We ran DFT-PBEsol on rhombohedral Mg2NBr [R3m] and found that its frequency of the lowest Γ-point optical mode (negative values denote imaginary frequencies) is 60.85 cm-1, its mean high-frequency relative permittivity is 5.331 and its n∞ (orientational average) is 2.309.
We ran r2SCAN+rVV10 on cubic AuAgCs2 [Fm-3m] and found that its net magnetic moment μ is 0.00 Bohr magnetons per atom.
We ran DFT-r2SCAN on a small electron polaron in feldspar-type Ga2SrSi2O8 and found that its polaron binding energy is 0.67 eV, its depth of the level below the bottom of the conduction band is 3.00 eV and its structural distortion energy ΔE_dist is 2.33 eV.
When Au4Ag4Cd [I4/mmm] is calculated with DFT-r2SCAN, the electronic density of states near the Fermi level (within about 0.2 eV) is 0.266 states/eV per atom.
When B [Pnnm] (at 300 K) is calculated with DFT-r2SCAN, the median mean free path Λ of thermal energy carriers is 170 nm, the median group velocity of heat-carrying phonons is 9.0 km/s and the median phonon lifetime (heat-carrying modes) is 16 ps.
When Na3LiRuO5 [P-1] is calculated with r2SCAN shifted to the HSE06 gap, the calculated E_onset − Eg is 0.00 eV, the threshold energy for direct absorption of 10 per micrometer is 1.58 eV, the linear absorption coefficient (direct transitions, 589 nm) is 0.00 per μm and the photovoltaic efficiency limit of a 0.5 μm film from direct optical transitions is 25.6 %.
When hexagonal Al3Pd2Sm [P6/mmm] is calculated with r2SCAN+D4, the formation enthalpy is -0.90 eV/atom.
We ran r2SCAN+rVV10 on tetragonal Nb3Te2 [I4/mmm] and found that its net magnetic moment μ is 0.00 Bohr magnetons per atom.
When CuInCr4S8 [F-43m] is calculated with DFT-r2SCAN (remark: without scattering by spins), the lattice thermal conductivity κa at room temperature from r2SCAN BTE calculations is 12.54 W/(m K), the κ_lat,b (300 K, BTE, r2SCAN) is 12.54 W/(m K), the κph ∥ c (300 K, BTE, r2SCAN) is 12.54 W/(m K), the isotopically pure average lattice thermal conductivity at room temperature (r2SCAN, BTE) is 12.65 W/(m K) and the largest principal value of the r2SCAN BTE lattice thermal conductivity tensor at room temperature is 12.54 W/(m K).
We ran DFT-r2SCAN on half-Heusler BiNiHo (remark: may be too low, without LO-TO splitting) and found that its phonon cutoff frequency is 181 cm-1.
When triclinic C27H20Br2O3 [P1] is calculated with r2SCAN+rVV10, the hole mass 14° off [110] is 9.2 mₑ and the hole mass 16° off [1−10] is 12 mₑ.
When orthorhombic Sb2O6S [P2_12_12] is calculated with DFT-r2SCAN, the refractive index for light polarized along the a axis is 1.930, the refractive index for light polarized along the b axis is 1.954 and the refractive index for polarisation parallel to the c-axis is 1.811.
When orthorhombic Hg2Zn2O2(SeO4)2·H2O [Pbcm] is calculated with DFT-r2SCAN, the occupation n_4p per Se atom is 1.4, the normalized first moment of the occupied Se 4p projected density of states about the VBM is -5.63 eV, the occupation n_2p per O atom is 5.0 and the normalized first moment of the occupied O 2p projected density of states about the VBM is -2.76 eV.
When monoclinic WAcO4Br [C2/m] is calculated with DFT-r2SCAN, the average Bader charge of Ac is 2.38 e, the average Bader charge of W is 2.98 e, the average Bader charge of O is -1.15 e and the average Bader charge of Br is -0.75 e.
When TiN (001)/ε-TaN-type TaN (11−20) is calculated with r2SCAN+rVV10, the work of separation W_sep is 1.43 J m⁻², the effective work of adhesion min(W_sep, 2γ_metal) is 1.43 J m⁻², the equilibrium contact angle is 101 degrees and the equilibrium interfacial distance d0 is 2.24 angstrom.
We ran r2SCAN+U+rVV10 on Rb3KMn2Cl9 [P-3m1] and found that its volume is 28.3 Å3/atom.
When tetragonal CoSr2LiN2 [P4_2/mnm] is calculated with DFT-r2SCAN, the Pugh's ductility index (B/G) is 2.04, the longitudinal elastic wave velocity (vl) is 5.23 km/s, the transverse acoustic velocity is 2.85 km/s, the average sound speed v_avg is 3.17 km/s, the characteristic Debye temperature Θ is 363 K and the amorphous limit of the lattice thermal conductivity is 0.90 W/(m K).
We ran DFT-r2SCAN on rhombohedral PuPa4O10 [R-3m] and found that its first-neighbor distance r(Pa–O) is 2.18 angstrom and its first-neighbor distance r(Pu–O) is 2.42 angstrom.
We ran DFT-r2SCAN on triclinic Ti6Bi7CaO24 [P1] and found that its elastic constant C11 is 217 GPa, its elastic constant C12 is 35.7 GPa, its elastic constant C13 is 70.3 GPa, its elastic constant C22 is 182 GPa, its elastic constant C23 is 49.1 GPa and its elastic constant C33 is 110 GPa.
When monoclinic BeP2O6 [P2_1/c] (temperature: 600 K) is calculated with DFT-r2SCAN, the median mean free path Λ of thermal energy carriers is 1.9 nm, the median group velocity of heat-carrying phonons is 2.7 km/s and the median phonon lifetime (heat-carrying modes) is 0.81 ps.
When monoclinic NbTaO2I4 [Cm] is calculated with DFT-PBEsol (remark: doubtful), the CBM effective mass is 0.50 mₑ.
When the point defect Si_Ga in tetragonal GaZn4Au [P4/mmm] (1 out of 4) is calculated with HISS, the electronic density of states near the Fermi level (within about 0.4 eV) is 0.189 states/eV per atom.
When YZrGa3 [Cmmm] is calculated with DFT-r2SCAN, the formation enthalpy is -0.60 eV/atom.
When KTa0.5Nb0.5O3/Sr0.5Pb0.5TiO3 on KTa0.5Nb0.5O3(001) is calculated with a dielectric-dependent hybrid with spin–orbit coupling (remark: this method failed a lab check: barrier for electrons), the ΔEc (Sr0.5Pb0.5TiO3 relative to KTa0.5Nb0.5O3) is 0.278 eV.